First-principles data

Ti4N3 in I4/mmm
functional: LDA (VWN)
DOS within ~0.2 eV of E_F: 0.555 states/eV per atom

CaPm2TlN in P4/mmm, #123
functional: r²SCAN+rVV10
remark: 4f moments left out
total magnetic moment per atom: 0.00 μB per atom

KNaTa2O6 in Fm-3m
functional: r²SCAN
calculated band gap: 2.71 eV

Ca2Au3Al in Cm, #8
functional: r²SCAN
elastic modulus c11: 95.2 GPa
elastic modulus c12: 67.7 GPa
elastic modulus c13: 51.0 GPa
elastic modulus c22: 110 GPa
elastic modulus c23: 67.1 GPa
elastic modulus c33: 88.6 GPa

Na6CrO4(O2)2 in Pmn21, #31
functional: r²SCAN
modulus of rigidity: 24 GPa
Young modulus: 62 GPa

YCo2Si4 in Pnma, #62
functional: r²SCAN
reflectance (λ = 450 nm): 50 %
reflectance (λ = 550 nm): 51 %
reflectance (λ = 633 nm): 48 %
reflectance (λ = 650 nm): 47 %

C4H14CuK2N6O8 in P21/c
functional: r²SCAN+rVV10
absolute value of the nuclear quadrupole coupling constant of copper: 20.2 MHz
position of the highest-frequency peak in the copper NQR spectrum: 10.7 MHz

C32H32Br2N4Pd in P-1
functional: r²SCAN+rVV10
N–H nearest-neighbor distance: 1.02 angstrom
H–C nearest-neighbor distance: 1.08 angstrom
N–C nearest-neighbor distance: 1.31 angstrom
closest C–C contact distance: 1.38 angstrom
N–Pd nearest-neighbor distance: 2.01 angstrom
Pd–Br nearest-neighbor distance: 2.45 angstrom

FrBaAsSe4 in P21/m
functional: r²SCAN+rVV10
Se 4p-band center vs. VBM (occupied states): -1.64 eV

Dy3NiGaSe7 in P63, #173, at 600 kelvin
functional: r²SCAN
phonon frequency below which 50% of the heat is carried for a grain size of 100 nm: 30 1/cm
phonon frequency below which 90% of the heat is carried for a grain size of 100 nm: 81 1/cm

Rb3PaPu3Se8 in R-3m
functional: HSE
calculated band gap: 1.90 eV

Sb4As2Se3 in C2/m, #12
functional: r²SCAN+rVV10
compression modulus: 33 GPa

BSe in R3m, sheet, 2 layers
functional: rVV10
cleavage energy E_cl: 0.38 J/m²

C6H4N2S2 in P21/c, #14
functional: HSE
calculated smallest direct gap: 3.40 eV
calculated band gap in the presence of spin-orbit coupling: 3.39 eV

amorphous As23Ag21Ge9Se47
functional: r²SCAN+rVV10
remark: a learned potential made the glass
phonon heat capacity C_v(500 K) in the harmonic approximation: 0.294 J/(g K)
phonon heat capacity C_v(600 K) in the harmonic approximation: 0.295 J/(g K)

half-Heusler NbRuSb (111), outermost layer Sb, subsurface Ru and, on the other side, outermost layer Nb, subsurface Ru
functional: r²SCAN
surface energy γ̄ (mean of top and bottom surfaces): 1.98 J/m²
average isotropic surface stress (positive = tensile): 0.8 N/m

C4H14N3O12S2Tb in P-1
functional: r²SCAN+rVV10
nitrogen 2p occupation number per atom: 1.8
N 2p-band center vs. VBM (occupied states): -8.17 eV
hydrogen 1s occupation number per atom: 0.6
H 1s-band center vs. VBM (occupied states): -5.13 eV
terbium 5d occupation number per atom: 1.2
Tb 5d-band center vs. VBM (occupied states): -4.28 eV

Y2CuSn6 in Cmmm, #65
functional: r²SCAN
C_abs/V of a small sphere in water (400–700 nm): 13 μm²/μm³
C_abs/V of a small sphere in water (700–1350 nm): 3.5 μm²/μm³

Zr2NiIn5 in P42/mnm, #136
functional: r²SCAN
mean Bader atomic volume of zirconium: 17.2 Å3
mean Bader atomic volume of nickel: 15.8 Å3
mean Bader atomic volume of indium: 24.2 Å3

PdZn2Al6 in Immm, #71
functional: r²SCAN
unscreened intraband plasma energy: 6.27 eV
minimum principal-axis bare plasma energy ħω_p,min: 5.75 eV
energy of the lowest plasmon mode: 15.14 eV
opaque-surface solar absorptance α_sol: 36 %
visible light transmission (VLT) through a 10 nm film: 17 %
spectral width of the hyperbolic regime: 0.00 eV

C4H12AlLi in P21/c, #14
functional: r²SCAN+rVV10
ΔE_hull: 45 meV per atom
E_coh: 3.80 eV atom⁻¹
calculated density: 0.96 g/cm³

VMnIrAl in F-43m, #216
functional: r²SCAN
reflectance (λ = 450 nm): 60 %
reflectance (λ = 550 nm): 65 %
reflectance (λ = 633 nm): 65 %
reflectance (λ = 650 nm): 64 %

ScFe4Ga8 in I4/mmm, #139
functional: r²SCAN+SOC
total spin magnetisation (μ₀M_spin): 0.51 T

MgTi2O5 in Cmcm, at 600 K
functional: r²SCAN
phonon frequency below which 50% of the heat is carried for a grain size of 100 nm: 139 1/cm
phonon frequency below which 90% of the heat is carried for a grain size of 100 nm: 668 1/cm

Sr3In3Sn8 in Immm, #71
functional: r²SCAN
unscreened intraband plasma energy: 4.13 eV
minimum principal-axis bare plasma energy ħω_p,min: 3.33 eV
energy of the lowest plasmon mode: 11.75 eV
quasi-static Q_LSPR (−ε_1/ε_2) at 633 nm: 0.48
opaque-surface solar absorptance α_sol: 30 %
visible light transmission (VLT) through a 10 nm film: 18 %

Ag2In2SeS3 in C2, #5
functional: HSE
d_min(S–first shell): 2.480 angstrom
distance from S to its farthest first-shell neighbor: 2.585 angstrom

ZrPd7Au4 in P-1, #2
functional: r²SCAN
calculated band gap in the presence of spin-orbit coupling: 0.00 eV

AcAm3N4 in Cmmm
functional: r²SCAN
total magnetic moment per atom: 2.25 μB per atom

HgGeAsBr in P3m1, #156
functional: r²SCAN+rVV10
electron DOS effective mass: 1.4 mₑ
effective conduction band density of states (300 K): 4.4e+19 cm^-3
energy separation between the two lowest conduction bands: 0.85 eV
hole eff. mass: 0.54 mₑ
density-of-states mass m_d* for holes: 2.8 mₑ
effective density of states in the valence band at room temperature: 1.2e+20 cm^-3

Y6AuSb2 in P-62m, #189
functional: r²SCAN+rVV10
mean Bader atomic volume of yttrium: 20.3 Å3
mean Bader atomic volume of gold: 41.5 Å3
mean Bader atomic volume of antimony: 43.2 Å3

rhombohedral GeTe(11-20)/rhombohedral Ca2PI(10-14) heterointerface
functional: r²SCAN+rVV10 with HSE06 band edges
valence band discontinuity ΔE_v (positive if higher in GeTe): 0.680 eV
conduction band discontinuity ΔE_c (positive if higher in GeTe): -0.940 eV

alpha-AgGaO2, Nd on Ag's site, in equilibrium with the phases into which the crystal would decompose
functional: r²SCAN with HSE06 band edges
remark: further charges may be stable
E_form (E_F at midgap): 4.36 eV